Computed values

Formula & Space group & Method & Remark & Result \\
\hline
BaAg₂SnSe₂S₂ & #5 & r2SCAN+rVV10 & - & volume of the unit cell 419.7 Å³; number of atoms in the cell 16 \\
ordered Sr₀.₅Ca₀.₅TiO₃ & #121 & r2SCAN meta-GGA & - & conventional cell volume (20 atoms) 232.3 Å³ \\
Sn3STe2 & P-3m1 & DFT (PBE) & - & unit cell volume (6 atoms) 179.1 Å³ \\
CaPdGa₆ & #123 & r2SCAN+rVV10+SOC & - & volume of the unit cell 148.2 Å³; number of atoms in the cell 8 \\
Na2O & Pnma & r2SCAN meta-GGA & - & cell volume V (12 atoms) 154.8 Å³ \\
CuAgGeSeTe₂ & #4 & r2SCAN meta-GGA & - & volume of the conventional unit cell (12 atoms) 325.4 Å³; volume per atom 27.12 Å³ \\
NaKS & P4/nmm & HSE06 hybrid DFT & - & cell volume (Z = 2) 169.6 Å³; volume per atom 28.26 Å³ \\
Ga₂AlBi₃ & #119 & MACE-MPA-0 (machine-learned potential) & - & volume of the conventional unit cell 392.8 Å³; number of atoms in the cell 12 \\
CsK2InP2 & Ibam & r2SCAN+rVV10 & - & unit cell volume (24 atoms) 810.2 Å³; volume per atom 33.76 Å³ \\
Mo3VTe2Se6 & Pm & rev-vdW-DF2 & - & cell volume V 255.9 Å³; number of formula units Z 1 \\
GeO₂ & #141 & DFT (PBEsol) & - & unit-cell volume (Z = 4) 126.1 Å³; volume per atom 10.51 Å³ \\
Y3Ag2PdSi2Ge & Amm2 & DFT (PBEsol) & - & volume of the conventional unit cell (18 atoms) 344.9 Å³; volume per atom 19.16 Å³ \\
LiNiSn & #194 & DFT (PBEsol) & - & unit-cell volume 89.22 Å³; number of atoms in the cell 6 \\
BaSrZr₂O₆ & #38 & DFT (PBE) & - & volume of the conventional unit cell 295.4 Å³; number of formula units Z 2 \\
Rb2CuV2O7 & Cc & PBE+U & - & cell volume (48 atoms) 981.6 Å³; volume per atom 20.45 Å³ \\
PtCu₃ & #139 & DFT (PBEsol) & - & unit-cell volume (Z = 4) 197.5 Å³ \\
Sc₄BiSb₃ & #65 & DFT (PBEsol) & - & volume of the conventional unit cell 397.8 Å³; number of formula units Z 2; volume per atom 24.86 Å³ \\
stannite Cu₂HgSnSe₄ & #121 & DFT (PBEsol) & - & volume of the conventional unit cell (Z = 2) 387.5 Å³ \\
PbSnSTe & #160 & DFT (PBEsol) & - & unit-cell volume (hexagonal axes) 338.4 Å³; number of formula units Z 3 \\
CaNiIr₂Al₄ & #166 & r2SCAN meta-GGA & - & cell volume V (hexagonal axes) 398.9 Å³; number of atoms in the cell 24 \\
WSe₃ & #113 & GFN1-xTB (tight binding) & doubtful: it relaxed to a cell whose proportions differ from the given one's by over 8% & cell volume 526.9 Å³; number of atoms in the cell 16 \\
MnFeSi₂ & #123 & OFR2 & - & cell volume V 41.35 Å³; number of atoms in the cell 4 \\
W₂Ir₄CuNi & #129 & r2SCAN meta-GGA & - & unit cell volume 222.5 Å³; number of atoms in the cell 16 \\
Ru₄HfNbSi₄ & #123 & r2SCAN meta-GGA & - & cell volume 151.3 Å³; number of atoms in the cell 10 \\